DFT results

| formula | space group | case | functional | remark | result |
|---|---|---|---|---|---|
| NaLi3SiO4 | I41/a | interstitial H, in the growth that favours it most | r²SCAN with HSE06 band edges | - | formation energy with Fermi level at valence band top (charge +1) -1.69 eV; formation energy with Fermi level at valence band top (charge 0) 3.44 eV; formation energy with Fermi level at valence band top (charge -1) 7.02 eV |
| Ca4GeP4 | P42/nmc | Li on Ca's site, in the growth that favours it most | r²SCAN with HSE06 band edges | further charges may be stable | formation energy with Fermi level at valence band top (charge +1) 2.03 eV; formation energy with Fermi level at valence band top (charge 0) 1.67 eV; formation energy with Fermi level at valence band top (charge -1) 1.91 eV |
| Al<sub>2</sub>O<sub>3</sub> | Pna2<sub>1</sub>, #33 | silicon dopant on an aluminum site, site 4a at 0.18 0.35 0.2, in the growth that favours it most | r²SCAN with HSE06 band edges | - | formation energy with Fermi level at valence band top (charge +1) -3.30 eV |
| Ti<sub>2</sub>SnO<sub>6</sub> | P-31m, #162 | aluminum dopant on a tin site, in the growth that favours it most | r²SCAN with HSE06 band edges | - | formation energy with Fermi level at valence band top (charge -1) 3.19 eV |
| BaZnP<sub>2</sub>O<sub>7</sub> | P-1, #2 | fluorine dopant on an oxygen site, site 2i at 0.3 0.65 0.43, in the growth that favours it most | r²SCAN with HSE06 band edges | - | formation energy with Fermi level at valence band top (charge +1) -2.67 eV; formation energy with Fermi level at valence band top (charge 0) 2.56 eV; formation energy with Fermi level at valence band top (charge -1) 6.20 eV |
| Bi4V2O11 | P-1 | Pb on Bi's site, site 2i at 0.26 0.09 0.35, in the growth that favours it most | r²SCAN with HSE06 band edges | - | formation energy with Fermi level at valence band top (charge 0) 2.00 eV; formation energy with Fermi level at valence band top (charge -1) 2.87 eV |
| Ca3SiO | Pnma | interstitial O, in the growth that favours it most | r²SCAN with HSE06 band edges | further charges may be stable | formation energy with Fermi level at valence band top (charge 0) 1.84 eV |
| SrZrF<sub>6</sub> | Cmme, #67 | oxygen dopant on a fluorine site, site 8m at 0 0.08 0.15, in the growth that favours it most | r²SCAN with HSE06 band edges | - | formation energy with Fermi level at valence band top (charge +3) -2.47 eV; formation energy with Fermi level at valence band top (charge +2) -1.47 eV; formation energy with Fermi level at valence band top (charge +1) 0.07 eV; formation energy with Fermi level at valence band top (charge 0) 2.02 eV; formation energy with Fermi level at valence band top (charge -1) 5.55 eV |
| Sr<sub>4</sub>Cu<sub>2</sub>O<sub>7</sub> | P2<sub>1</sub>/c, #14 | oxygen self-interstitial, in equilibrium with the phases into which the crystal would decompose | r²SCAN with HSE06 band edges | - | formation energy with Fermi level at valence band top (charge +1) 1.60 eV; formation energy with Fermi level at valence band top (charge 0) 1.52 eV; formation energy with Fermi level at valence band top (charge -1) 4.53 eV |
| LuNbO4 | P2/c | O vacancy, site 4g at 0.26 0.44 0.98, in the growth that favours it most | r²SCAN with HSE06 band edges | further charges may be stable | formation energy with Fermi level at valence band top (charge +2) -5.64 eV; formation energy with Fermi level at valence band top (charge +1) -2.07 eV; formation energy with Fermi level at valence band top (charge 0) 1.58 eV |
| AgCd<sub>2</sub>AlO<sub>4</sub> | I-42m, #121 | indium dopant on a cadmium site, in equilibrium with the phases into which the crystal would decompose | r²SCAN with HSE06 band edges | - | formation energy with Fermi level at valence band top (charge +1) -0.95 eV; formation energy with Fermi level at valence band top (charge 0) 0.39 eV |
| La<sub>2</sub>Si<sub>2</sub>O<sub>7</sub> | P1, #1 | oxygen vacancy defect, site 1a at 0.64 0.04 0.01, in the growth that favours it most | r²SCAN with HSE06 band edges | further charges may be stable | formation energy with Fermi level at valence band top (charge +2) -5.62 eV; formation energy with Fermi level at valence band top (charge +1) -1.82 eV; formation energy with Fermi level at valence band top (charge 0) 1.42 eV |
| NdPS | Pnma | F on S's site, site 4c at 0.01 0.25 0.32, in the growth that favours it most | r²SCAN with HSE06 band edges | - | formation energy with Fermi level at valence band top (charge +1) 0.15 eV; formation energy with Fermi level at valence band top (charge 0) 0.90 eV |
| Cd<sub>4</sub>Te<sub>3</sub>S | Pmn2<sub>1</sub>, #31 | hydrogen interstitial defect, in the growth that favours it most | r²SCAN+rVV10 with HSE06 band edges | - | formation energy with Fermi level at valence band top (charge +1) 0.74 eV; formation energy with Fermi level at valence band top (charge -1) 3.31 eV |
| maricite-type AgMgVO<sub>4</sub> | - | nitrogen dopant on an oxygen site, site 8d at 0.11 0.55 0.68, in equilibrium with the phases into which the crystal would decompose | r²SCAN with HSE06 band edges | - | formation energy with Fermi level at valence band top (charge -1) 6.23 eV |
| 1T-PtS<sub>2</sub> | P-3m1, #164 | fluorine dopant on a sulfur site, in the growth that favours it most | r²SCAN+rVV10 with HSE06 band edges | - | formation energy with Fermi level at valence band top (charge +1) 0.69 eV; formation energy with Fermi level at valence band top (charge 0) 1.15 eV; formation energy with Fermi level at valence band top (charge -1) 2.45 eV |
| Pr<sub>2</sub>MoB<sub>2</sub>O<sub>9</sub> | P-1, #2 | molybdenum self-interstitial, in the growth that favours it most | r²SCAN with HSE06 band edges | further charges may be stable | formation energy with Fermi level at valence band top (charge 0) 3.99 eV; formation energy with Fermi level at valence band top (charge -1) 8.05 eV; formation energy with Fermi level at valence band top (charge -2) 12.55 eV |
| diamond-cubic Ge | Fd-3m | N on Ge's site, in the growth that favours it most | r²SCAN with HSE06 band edges | - | formation energy with Fermi level at valence band top (charge -1) 3.85 eV; formation energy with Fermi level at valence band top (charge -2) 4.87 eV; formation energy with Fermi level at valence band top (charge -3) 5.74 eV |
| KCuS | Pnma, #62 | sulfur self-interstitial, in the growth that favours it most | r²SCAN+rVV10 with HSE06 band edges | further charges may be stable | formation energy with Fermi level at valence band top (charge 0) 1.63 eV; formation energy with Fermi level at valence band top (charge -1) 3.08 eV; formation energy with Fermi level at valence band top (charge -2) 5.59 eV |
| SnGeO<sub>4</sub> | I4<sub>1</sub>md, #109 | antimony dopant on a tin site, in the growth that favours it most | r²SCAN with HSE06 band edges | further charges may be stable | formation energy with Fermi level at valence band top (charge +1) -2.90 eV |
| CuAu-I ordered InGaAs2 | P-4m2 | interstitial As, in the growth that favours it most | r²SCAN+rVV10 with HSE06 band edges | - | formation energy with Fermi level at valence band top (charge +3) 2.72 eV; formation energy with Fermi level at valence band top (charge +2) 2.88 eV; formation energy with Fermi level at valence band top (charge +1) 2.12 eV; formation energy with Fermi level at valence band top (charge 0) 2.65 eV; formation energy with Fermi level at valence band top (charge -1) 3.50 eV |
| MgS<sub>2</sub>O<sub>7</sub> | P-1, #2 | carbon dopant on an oxygen site, site 2i at 0.22 0.52 0.86, in the growth that favours it most | r²SCAN with HSE06 band edges | - | formation energy with Fermi level at valence band top (charge +2) -0.23 eV; formation energy with Fermi level at valence band top (charge +1) 1.55 eV; formation energy with Fermi level at valence band top (charge 0) 4.34 eV; formation energy with Fermi level at valence band top (charge -1) 8.76 eV; formation energy with Fermi level at valence band top (charge -2) 15.13 eV |
| Ru2Si3 | Pbcn | interstitial H, in the growth that favours it most | r²SCAN with HSE06 band edges | - | formation energy with Fermi level at valence band top (charge +1) 0.64 eV; formation energy with Fermi level at valence band top (charge 0) 1.73 eV; formation energy with Fermi level at valence band top (charge -1) 3.57 eV |
| Cu<sub>2</sub>Ga<sub>2</sub>TeS<sub>3</sub> | C2, #5 | fluorine dopant on a sulfur site, site 4c at 0.25 0.28 0.75, in the growth that favours it most | r²SCAN with HSE06 band edges | - | formation energy with Fermi level at valence band top (charge +1) 0.50 eV; formation energy with Fermi level at valence band top (charge 0) 1.95 eV; formation energy with Fermi level at valence band top (charge -1) 2.94 eV; formation energy with Fermi level at valence band top (charge -2) 5.05 eV; formation energy with Fermi level at valence band top (charge -3) 7.21 eV |
| TiSn7O16 | Immm | interstitial Ti, in the growth that favours it most | r²SCAN with HSE06 band edges | further charges may be stable | formation energy with Fermi level at valence band top (charge +4) -6.56 eV; formation energy with Fermi level at valence band top (charge +3) -4.58 eV; formation energy with Fermi level at valence band top (charge +2) -1.64 eV; formation energy with Fermi level at valence band top (charge 0) 5.06 eV |
| Ga<sub>2</sub>O<sub>3</sub> | Pbcn, #60 | chromium dopant on a gallium site, in the growth that favours it most | r²SCAN with HSE06 band edges | - | formation energy with Fermi level at valence band top (charge +3) -3.48 eV |
| Rb2In2(Te4O10)(TeO3)2 | P-1 | interstitial H, in the growth that favours it most | r²SCAN with HSE06 band edges | - | formation energy with Fermi level at valence band top (charge +1) -1.69 eV; formation energy with Fermi level at valence band top (charge 0) 1.15 eV; formation energy with Fermi level at valence band top (charge -1) 4.78 eV |
| Ca2MgAs2 | Cmc21 | interstitial Ca, in the growth that favours it most | r²SCAN+rVV10 with HSE06 band edges | further charges may be stable | formation energy with Fermi level at valence band top (charge +2) -1.19 eV; formation energy with Fermi level at valence band top (charge +1) 0.52 eV |
| Dy2OS2 | Pnma | interstitial Dy, in the growth that favours it most | r²SCAN with HSE06 band edges | - | formation energy with Fermi level at valence band top (charge +3) -2.77 eV; formation energy with Fermi level at valence band top (charge +2) -0.66 eV; formation energy with Fermi level at valence band top (charge +1) 2.03 eV; formation energy with Fermi level at valence band top (charge 0) 5.03 eV; formation energy with Fermi level at valence band top (charge -1) 8.40 eV |
| Ag<sub>2</sub>MgSnSe<sub>4</sub> | I-4, #82 | tin vacancy defect, in the growth that favours it most | r²SCAN+rVV10 with HSE06 band edges | further charges may be stable | formation energy with Fermi level at valence band top (charge +2) 1.77 eV; formation energy with Fermi level at valence band top (charge +1) 2.13 eV; formation energy with Fermi level at valence band top (charge 0) 2.99 eV; formation energy with Fermi level at valence band top (charge -1) 3.81 eV; formation energy with Fermi level at valence band top (charge -2) 5.13 eV; formation energy with Fermi level at valence band top (charge -3) 6.71 eV |
| ZnInGaO4 | R3m | Pb on In's site, in the growth that favours it most | r²SCAN with HSE06 band edges | - | formation energy with Fermi level at valence band top (charge +1) -1.38 eV; formation energy with Fermi level at valence band top (charge -1) 3.86 eV |
| ZnIn2Se2S2 | P1 | interstitial H, in the growth that favours it most | r²SCAN+rVV10 with HSE06 band edges | - | formation energy with Fermi level at valence band top (charge +1) -0.09 eV; formation energy with Fermi level at valence band top (charge -1) 3.74 eV |